Calculated properties

According to r2SCAN, Rh8Zn5B4 in Cmmm, orthorhombic has an E_hull of 5 meV atom⁻¹, an energy of cohesion of 4.92 eV per atom, a D(EF) of 0.23 per eV per atom, an unenhanced Sommerfeld coefficient γ of 9.0 mJ/(mol K²) and a density of 9.78 g/cm^3.
According to r2SCAN, AgAsS2 in R-3 has a heat capacity at 50 K and constant volume of 37.6 J/(mol K), a heat capacity at 100 K and constant volume of 63.2 J/(mol K), a heat capacity at 200 K and constant volume of 85.2 J/(mol K), a heat capacity at 298 K and constant volume of 92.4 J/(mol K), a heat capacity at 600 K and constant volume of 97.6 J/(mol K) and a heat capacity at 1000 K and constant volume of 99.2 J/(mol K).
At the r²SCAN+rVV10 level, CaSn2O3 in Pnma, orthorhombic shows a heat capacity at 50 K and constant volume of 29.4 J/(mol K), a heat capacity at 100 K and constant volume of 64.2 J/(mol K), a heat capacity at 200 K and constant volume of 106.8 J/(mol K), a heat capacity at 298 K and constant volume of 126.0 J/(mol K), a heat capacity at 600 K and constant volume of 142.8 J/(mol K) and a heat capacity at 1000 K and constant volume of 147.0 J/(mol K).
At the r2SCAN level, Zn2GeS4 in I-42m, tetragonal shows a heat capacity at 50 K and constant volume of 39.9 J/(mol K), a heat capacity at 100 K and constant volume of 86.8 J/(mol K), a heat capacity at 200 K and constant volume of 137.2 J/(mol K), a heat capacity at 298 K and constant volume of 155.4 J/(mol K), a heat capacity at 600 K and constant volume of 169.4 J/(mol K) and a heat capacity at 1000 K and constant volume of 172.9 J/(mol K).
At the PBEsol+DMFT level, Co2AlSi in Fm-3m, cubic shows an electronic specific-heat coefficient γ of 22.068 mJ/(mol K²).
According to PBEsol, CuPt-ordered Ga2AsSb has a wavenumber of the lowest-lying optical phonon at the Brillouin zone centre (negative if imaginary) of 46.95 cm^-1, an average linear thermal expansion coefficient at 300 K of 7.148 ppm/°C, a linear thermal expansion coefficient perpendicular to the c axis at 300 K of 7.420 ppm/°C, a linear thermal expansion coefficient parallel to the c axis at 300 K of 6.602 ppm/°C, a Grüneisen parameter at 300 K of 0.818 and a Cp (300 K) of 94.96 J/(mol K).
At the r2SCAN level, Ta2BAs in P63/mmc shows an E_hull of 0.0 meV atom⁻¹, an energy of cohesion of 7.01 eV per atom, a D(EF) of 0.20 per eV per atom, an unenhanced Sommerfeld coefficient γ of 1.92 mJ/(mol K²), a density of 12.64 g/cm^3 and an E_form (SOC) of -0.768 eV per atom.
At the r2SCAN level, NiRh4IrGa2 in P4/mmm shows an E_hull of 103 meV atom⁻¹, an energy of cohesion of 5.21 eV per atom, a D(EF) of 0.67 per eV per atom, an unenhanced Sommerfeld coefficient γ of 12.72 mJ/(mol K²), a density of 12.39 g/cm^3 and an E_form (SOC) of -0.315 eV per atom.
At the r2SCAN level, BaSrIn2 in P4/mmm, tetragonal shows an E_hull of 29 meV atom⁻¹, an energy of cohesion of 2.70 eV per atom, a D(EF) of 0.50 per eV per atom, an unenhanced Sommerfeld coefficient γ of 4.72 mJ/(mol K²) and a density of 5.24 g/cm^3.
According to r2SCAN, La2In3Sn in Pmm2, orthorhombic has an E_hull of 63 meV atom⁻¹, an energy of cohesion of 3.72 eV per atom, a D(EF) of 0.42 per eV per atom, an unenhanced Sommerfeld coefficient γ of 6.00 mJ/(mol K²), a density of 6.97 g/cm^3 and an E_form (SOC) of -0.670 eV per atom.
According to r2SCAN, Hf4PtGe in P4/mcc, tetragonal has an E_hull of 47 meV atom⁻¹, an energy of cohesion of 6.57 eV per atom, a D(EF) of 0.83 per eV per atom, an unenhanced Sommerfeld coefficient γ of 11.76 mJ/(mol K²), a density of 13.9 g/cm^3 and an E_form (SOC) of -0.740 eV per atom.
At the r2SCAN level, Ag8Zn3Al2 in C2/m, monoclinic shows an E_hull of 85 meV atom⁻¹, an energy of cohesion of 2.63 eV per atom, a D(EF) of 0.27 per eV per atom, an unenhanced Sommerfeld coefficient γ of 8.2 mJ/(mol K²) and a density of 8.20 g/cm^3.
At the r2SCAN level, URhGa in P-62m, hexagonal shows an E_hull of 0.0 meV atom⁻¹, an energy of cohesion of 5.27 eV per atom, a D(EF) of 0.78 per eV per atom, an unenhanced Sommerfeld coefficient γ of 5.49 mJ/(mol K²), a density of 12.11 g/cm^3 and an E_form (SOC) of -0.717 eV per atom. In the lab, URhGa (P-62m) shows a Sommerfeld coefficient of 39.9 mJ/(mol K²) (Fe2P type).
At the PBEsol+DMFT level, Co4Ni2Pt3 in C2/m shows an electronic specific-heat coefficient γ of 232.11 mJ/(mol K²).
At the PBEsol+DMFT level, Nd2CuO4 in I4/mmm, tetragonal (P = 1.5 GPa) shows an electronic specific-heat coefficient γ of 3.024 mJ/(mol K²).
According to PBEsol, harmonic, at constant volume, SrGdBi in I4/mmm, tetragonal has a vibrational heat capacity at 298 K from PBEsol harmonic phonon calculations of 73.8 J/(mol K).
At the PBEsol+DMFT level, TiSnTe4 in P3m1, trigonal (fixed ZrSnTe4 cell) shows an electronic specific-heat coefficient γ of 6.786 mJ/(mol K²).
According to r2SCAN, AgCoSe2 in P2_1/m, monoclinic has an E_hull of 14 meV atom⁻¹, an energy of cohesion of 3.41 eV per atom, a D(EF) of 0.04 per eV per atom, an unenhanced Sommerfeld coefficient γ of 0.36 mJ/(mol K²) and a density of 6.71 g/cm^3.
At the r2SCAN level, Sr5Al2Si7 in C2/m shows an E_hull of 22 meV atom⁻¹, an energy of cohesion of 3.93 eV per atom, a D(EF) of 0.31 per eV per atom, an unenhanced Sommerfeld coefficient γ of 10.2 mJ/(mol K²) and a density of 3.27 g/cm^3.
According to r2SCAN, Ca2NiPt4Ga3 in P-4m2 has an E_hull of 54 meV atom⁻¹, an energy of cohesion of 4.85 eV per atom, a D(EF) of 0.48 per eV per atom, an unenhanced Sommerfeld coefficient γ of 11.4 mJ/(mol K²), a density of 10.39 g/cm^3 and an E_form (SOC) of -0.817 eV per atom.
According to PBEsol+DMFT, CrRh2 in P6_3/mmc, hexagonal has an electronic specific-heat coefficient γ of 7.083 mJ/(mol K²).
According to r²SCAN+rVV10, amorphous 64SiO2·36Li2O (remark: a learned potential made the glass) has a S_vib(300 K) of 1.78 k_B per atom and a zero point energy EZP of 92.6 meV atom⁻¹.
At the PBEsol+DMFT level, the (110) surface plane of Hf2VC3 in I4/mmm, tetragonal (4.5-Å-thick slab) shows an electronic specific-heat coefficient γ of 5.880 mJ/(mol K²).
At the r²SCAN+rVV10 level, La4PdTe3 in Cmmm, orthorhombic shows an E_hull of 50 meV atom⁻¹, an energy of cohesion of 5.15 eV per atom, a D(EF) of 0.64 per eV per atom, an unenhanced Sommerfeld coefficient γ of 12.16 mJ/(mol K²), a density of 6.67 g/cm^3 and an E_form (SOC) of -1.532 eV per atom.